First-principles data

At the DFT (PBEsol) level, Co5Ru2 (C2/m) shows a volume of the unit cell (14 atoms) of 153.4 Å³.

According to r2SCAN meta-GGA, La2Ir4InSb3 (P-4m2) has a volume of the unit cell (Z = 1) of 216.7 Å³.

According to r2SCAN meta-GGA, La5Cu4GaAl15 (I4mm) has a volume of the unit cell (50 atoms) of 989.0 Å³ and a volume per atom of 19.78 Å³.

According to PBE+D3, BaCuSF (P4/nmm) has a volume of the unit cell (8 atoms) of 148.7 Å³.